{"compound": "Ba3TiSn2O9", "space_group": "P-3m1, No. 164", "method": "r²SCAN", "rms displacement along one axis at 298 K (Ba) [Å]": 0.072, "rms displacement along one axis at 298 K (Ti) [Å]": 0.061, "rms displacement along one axis at 298 K (Sn) [Å]": 0.050, "rms displacement along one axis at 298 K (O) [Å]": 0.081}
{"compound": "NaCl-type LiI", "method": "r2SCAN+rVV10", "rms displacement along one axis at 298 K (Li) [Å]": 0.204, "rms displacement along one axis at 298 K (I) [Å]": 0.135}
{"compound": "Be2SeS", "space_group": "I-42d, No. 122", "method": "r²SCAN", "rms displacement along one axis at 298 K (Be) [Å]": 0.087, "rms displacement along one axis at 298 K (Se) [Å]": 0.071, "rms displacement along one axis at 298 K (S) [Å]": 0.072}
{"compound": "AgRhSnS4", "space_group": "Imma, No. 74", "method": "r²SCAN", "rms displacement along one axis at 298 K (Ag) [Å]": 0.118, "rms displacement along one axis at 298 K (Rh) [Å]": 0.069, "rms displacement along one axis at 298 K (Sn) [Å]": 0.086, "rms displacement along one axis at 298 K (S) [Å]": 0.083}
{"compound": "EuCu2Ge2", "space_group": "I4/mmm, No. 139", "method": "r²SCAN", "rms displacement along one axis at 298 K (Eu) [Å]": 0.081, "rms displacement along one axis at 298 K (Cu) [Å]": 0.103, "rms displacement along one axis at 298 K (Ge) [Å]": 0.088}
{"compound": "Nd2S3", "space_group": "Pnma", "method": "r²SCAN", "rms displacement along one axis at 298 K (Nd) [Å]": 0.081, "rms displacement along one axis at 298 K (S) [Å]": 0.086}
{"compound": "GeAsTe3", "space_group": "P21/m, No. 11", "method": "r2SCAN+rVV10", "rms displacement along one axis at 298 K (Ge) [Å]": 0.135, "rms displacement along one axis at 298 K (As) [Å]": 0.140, "rms displacement along one axis at 298 K (Te) [Å]": 0.117}
{"compound": "CuAu-ordered CuAlS2", "method": "r²SCAN", "rms displacement along one axis at 298 K (Cu) [Å]": 0.120, "rms displacement along one axis at 298 K (Al) [Å]": 0.090, "rms displacement along one axis at 298 K (S) [Å]": 0.089}
{"compound": "Sr2SnO4", "space_group": "P42/ncm, No. 138", "method": "r²SCAN", "rms displacement along one axis at 298 K (Sr) [Å]": 0.085, "rms displacement along one axis at 298 K (Sn) [Å]": 0.058, "rms displacement along one axis at 298 K (O) [Å]": 0.101}
{"compound": "Cu4HfTe4", "space_group": "I-42m", "method": "r2SCAN+rVV10", "rms displacement along one axis at 298 K (Cu) [Å]": 0.118, "rms displacement along one axis at 298 K (Hf) [Å]": 0.080, "rms displacement along one axis at 298 K (Te) [Å]": 0.099}
{"compound": "KZn4SbO7", "space_group": "P63mc, No. 186", "method": "r²SCAN", "rms displacement along one axis at 298 K (K) [Å]": 0.128, "rms displacement along one axis at 298 K (Zn) [Å]": 0.083, "rms displacement along one axis at 298 K (Sb) [Å]": 0.060, "rms displacement along one axis at 298 K (O) [Å]": 0.094}
{"compound": "Mo4Co2C", "space_group": "Fd-3m", "method": "r²SCAN", "rms displacement along one axis at 298 K (Mo) [Å]": 0.060, "rms displacement along one axis at 298 K (Co) [Å]": 0.064, "rms displacement along one axis at 298 K (C) [Å]": 0.064}